DFT results

BaIr4S8 [C2/m] by r2SCAN -> field gradient Vzz (Ba) -19.4 ×10²¹ V/m², field gradient's asymmetry (Ba) 0.89, quadrupole coupling size (Ba) 111 MHz, highest NQR line (Ba) 62.2 MHz
Zr6Ni16Si7 [Fm-3m] by r2SCAN -> field gradient Vzz (Zr) 5.99 ×10²¹ V/m², field gradient's asymmetry (Zr) 0.00, quadrupole coupling size (Zr) 25.5 MHz, highest NQR line (Zr) 7.64 MHz
Cs2Th2S5 [Cmce] by r2SCAN+rVV10 -> field gradient Vzz (Cs) -10.8 ×10²¹ V/m², field gradient's asymmetry (Cs) 0.48, quadrupole coupling size (Cs) 0.899 MHz, highest NQR line (Cs) 0.188 MHz, field gradient Vzz (Th) -9.29 ×10²¹ V/m², field gradient's asymmetry (Th) 0.26
Ag₂GeO₄ [Fddd, #70] by r2SCAN -> field gradient Vzz (O) -10.2 ×10²¹ V/m², field gradient's asymmetry (O) 0.27, quadrupole coupling size (O) 6.34 MHz, highest NQR line (O) 1.88 MHz